DFT results

Q: What does r2SCAN+U give for PbGa2UI8 (space group P2/m)?
A: The modulus of the U atomic spin moment with SO coupling is 2.01 μ_B.

Q: What does r2SCAN+U give for Sr2CoReO6 (space group P21/c)?
A: The modulus of the Co atomic spin moment with SO coupling is 2.58 μ_B, the modulus of the Re atomic spin moment with SO coupling is 0.37 μ_B and the spin contribution to the total magnetic moment with SOC is 2.06 μB per formula unit.

Q: What does r2SCAN give for FeCoIr2 (space group P4/mmm)?
A: The modulus of the Fe atomic spin moment with SO coupling is 3.18 μ_B and the modulus of the Co atomic spin moment with SO coupling is 2.04 μ_B.

Task: estimate the r2SCAN result for Sr6ZnOs2O12 (space group C2/m).
Answer: modulus of the Os atomic spin moment with SO coupling 1.12 μ_B

Task: estimate the r2SCAN result for PtCrO4 (space group I41md).
Answer: modulus of the Cr atomic spin moment with SO coupling 1.94 μ_B and spin contribution to the total magnetic moment with SOC 2.02 μB per formula unit

Q: What does r2SCAN+rVV10 give for CeGaTe2 (space group P21/m)?
A: The modulus of the Ce atomic spin moment with SO coupling is 1.00 μ_B.

Q: What does r2SCAN+U give for PbVWO6 (space group C2)?
A: The modulus of the V atomic spin moment with SO coupling is 0.80 μ_B and the spin contribution to the total magnetic moment with SOC is 1.00 μB per formula unit.

Q: What does r2SCAN+U give for MnPtSbO6 (space group C2/c)?
A: The modulus of the Mn atomic spin moment with SO coupling is 3.52 μ_B and the spin contribution to the total magnetic moment with SOC is 4.01 μB per formula unit.

Task: estimate the r2SCAN result for VAu4 (space group I4/m).
Answer: modulus of the V atomic spin moment with SO coupling 2.31 μ_B

Q: What does r2SCAN+rVV10 give for Rb2CaPaS4 (space group P2/m)?
A: The modulus of the Pa atomic spin moment with SO coupling is 0.84 μ_B.

Task: estimate the r2SCAN+rVV10 result for NpSb3S6 (space group P21/m).
Answer: modulus of the Np atomic spin moment with SO coupling 3.49 μ_B

Task: estimate the r2SCAN+U result for Rb2MnTeO6 (space group P-31c).
Answer: modulus of the Mn atomic spin moment with SO coupling 2.69 μ_B